Calculated properties

crystal  theory  remark  result
NbSe$_2$/1L-phosphorene contact  r2SCAN+rVV10  -  unrelaxed W$_{sep}$ 0.324 J m⁻²; interface distance d 3.382 Å; contact work function 5.756 eV; sheet-induced vacuum level shift -0.499 eV
Au(110)/1L-InSe contact  r2SCAN+rVV10  -  unrelaxed W$_{sep}$ 0.660 J m⁻²; interface distance d 2.47 Å; contact work function 5.00 eV; sheet-induced vacuum level shift -0.587 eV
TiTe$_2$/1L-BiOCl contact  r2SCAN+rVV10  -  unrelaxed W$_{sep}$ 0.218 J m⁻²; interface distance d 3.445 Å; contact work function 5.005 eV; sheet-induced vacuum level shift -0.017 eV
NiAl(110)/1L-HfSe$_2$ contact  r2SCAN+rVV10  -  unrelaxed W$_{sep}$ 0.365 J m⁻²; interface distance d 3.189 Å; contact work function 4.888 eV; sheet-induced vacuum level shift 0.165 eV
monolayer Bi2Se3 on Mg(0001)  r2SCAN+rVV10  the sheet didn't stay whole  unrelaxed W$_{sep}$ 1.84 J m⁻²; interface distance d 2.19 Å; contact work function 3.85 eV; sheet-induced vacuum level shift 0.838 eV
Ru(10$\bar{1}$1)/1L-SnSe contact  r2SCAN+rVV10  the sheet didn't stay whole  unrelaxed W$_{sep}$ 3.434 J m⁻²; interface distance d 2.057 Å; contact work function 5.052 eV; sheet-induced vacuum level shift -0.510 eV
MoSi$_2$(110)/1L-ZrS$_2$ contact  r2SCAN+rVV10  -  unrelaxed W$_{sep}$ 0.910 J m⁻²; interface distance d 2.67 Å; contact work function 4.13 eV; sheet-induced vacuum level shift 1.10 eV
Ir(110)/1L-GaTe contact  r2SCAN+rVV10  -  unrelaxed W$_{sep}$ 1.57 J m⁻²; interface distance d 2.28 Å; contact work function 4.93 eV; sheet-induced vacuum level shift -0.540 eV
As(01$\bar{1}$2)/1L-SnO contact  r2SCAN+rVV10  -  unrelaxed W$_{sep}$ 0.291 J m⁻²; interface distance d 3.46 Å; contact work function 4.45 eV; sheet-induced vacuum level shift -0.211 eV
monolayer ZrSe3 on TiN(100)  r2SCAN+rVV10  the sheet didn't stay whole  unrelaxed W$_{sep}$ 1.419 J m⁻²; interface distance d 2.834 Å; contact work function 2.865 eV; sheet-induced vacuum level shift 2.091 eV
Sb(01$\bar{1}$2)/1L-ZrSe$_3$ contact  r2SCAN+rVV10  the sheet didn't stay whole  unrelaxed W$_{sep}$ 0.420 J m⁻²; interface distance d 3.35 Å; contact work function 4.357 eV
monolayer PtSe2 on Re(10-10)  r2SCAN+rVV10  the sheet didn't stay whole  unrelaxed W$_{sep}$ 4.19 J m⁻²; interface distance d 1.80 Å; contact work function 4.82 eV; sheet-induced vacuum level shift 0.459 eV
Hf(0001)/1L-SnSe contact  r2SCAN+rVV10  the sheet didn't stay whole  unrelaxed W$_{sep}$ 4.299 J m⁻²; contact work function 4.547 eV; sheet-induced vacuum level shift 0.023 eV
TiN(110)/1L-MoSe$_2$ contact  r2SCAN+rVV10  -  unrelaxed W$_{sep}$ 1.247 J m⁻²; interface distance d 2.477 Å; contact work function 3.073 eV; sheet-induced vacuum level shift 1.171 eV
Ir(100)/1L-α-In$_2$Se$_3$ (tetrahedral In down) contact  r2SCAN+rVV10  the sheet didn't stay whole  unrelaxed W$_{sep}$ 2.545 J m⁻²; interface distance d 2.113 Å; contact work function 5.741 eV; sheet-induced vacuum level shift -0.413 eV
TiSe$_2$/1L-WSi$_2$N$_4$ contact  r2SCAN+rVV10  -  unrelaxed W$_{sep}$ 0.299 J m⁻²; interface distance d 3.38 Å; contact work function 5.45 eV; sheet-induced vacuum level shift -0.301 eV
RuAl(110)/1L-PdSe$_2$ contact  r2SCAN+rVV10  the sheet didn't stay whole  unrelaxed W$_{sep}$ 4.39 J m⁻²; interface distance d 2.11 Å; contact work function 4.84 eV; sheet-induced vacuum level shift 0.322 eV
monolayer WSe2 on Au(100)  r2SCAN+rVV10  -  unrelaxed W$_{sep}$ 0.718 J m⁻²; interface distance d 2.80 Å; contact work function 5.20 eV; sheet-induced vacuum level shift -0.813 eV
Pd(111)/1L-MoSSe (Se side down) contact  r2SCAN+rVV10  -  unrelaxed W$_{sep}$ 1.286 J m⁻²; interface distance d 2.399 Å; contact work function 5.282 eV; sheet-induced vacuum level shift 0.186 eV
Cu$_3$Au(111)/1L-GaS contact  r2SCAN+rVV10  -  unrelaxed W$_{sep}$ 0.513 J m⁻²; interface distance d 2.60 Å; contact work function 4.89 eV; sheet-induced vacuum level shift -0.775 eV
Nb$_2$CS$_2$/1L-BiOI contact  r2SCAN+rVV10  -  unrelaxed W$_{sep}$ 0.262 J m⁻²; contact work function 5.787 eV; sheet-induced vacuum level shift -0.144 eV
NiAl(110)/1L-MoSe$_2$ contact  r2SCAN+rVV10  -  unrelaxed W$_{sep}$ 0.743 J m⁻²; interface distance d 2.485 Å; contact work function 4.901 eV; sheet-induced vacuum level shift -0.423 eV
TaS$_2$/1L-ZrS$_2$ contact  r2SCAN+rVV10  -  unrelaxed W$_{sep}$ 0.260 J m⁻²; interface distance d 3.26 Å; contact work function 6.123 eV; sheet-induced vacuum level shift -0.041 eV
Sc(0001)/1L-Bi$_2$Se$_3$ contact  r2SCAN+rVV10  the sheet didn't stay whole  unrelaxed W$_{sep}$ 5.770 J m⁻²; interface distance d 1.786 Å; contact work function 3.746 eV; sheet-induced vacuum level shift 1.348 eV
Ni(111)/1L-ZrS$_2$ contact  r2SCAN+rVV10  -  unrelaxed W$_{sep}$ 1.633 J m⁻²; interface distance d 1.86 Å; contact work function 4.981 eV; sheet-induced vacuum level shift 0.222 eV
RuAl(110)/1L-MoSe$_2$ contact  r2SCAN+rVV10  -  unrelaxed W$_{sep}$ 1.35 J m⁻²; interface distance d 2.53 Å; contact work function 4.89 eV; sheet-induced vacuum level shift -0.319 eV
monolayer BiOI on Au(100)  r2SCAN+rVV10  -  unrelaxed W$_{sep}$ 0.478 J m⁻²; interface distance d 3.08 Å; contact work function 5.21 eV; sheet-induced vacuum level shift -0.753 eV
Re(10$\bar{1}$0)/1L-phosphorene contact  r2SCAN+rVV10  the sheet didn't stay whole  unrelaxed W$_{sep}$ 3.97 J m⁻²; interface distance d 1.63 Å; contact work function 4.83 eV; sheet-induced vacuum level shift -0.0589 eV
Cr(110)/1L-GeS contact  r2SCAN+rVV10  the sheet didn't stay whole  unrelaxed W$_{sep}$ 5.175 J m⁻²; contact work function 5.178 eV; sheet-induced vacuum level shift 0.528 eV
Y(0001)/1L-Bi$_2$Se$_3$ contact  r2SCAN+rVV10  the sheet didn't stay whole  unrelaxed W$_{sep}$ 5.240 J m⁻²; interface distance d 1.864 Å; contact work function 3.368 eV; sheet-induced vacuum level shift 1.419 eV
Rh(100)/1L-GeSe contact  r2SCAN+rVV10  the sheet didn't stay whole  unrelaxed W$_{sep}$ 3.413 J m⁻²; contact work function 5.200 eV; sheet-induced vacuum level shift -1.151 eV
1T-TaS$_2$/1L-SnS contact  r2SCAN+rVV10  -  unrelaxed W$_{sep}$ 0.388 J m⁻²; interface distance d 2.98 Å; contact work function 5.19 eV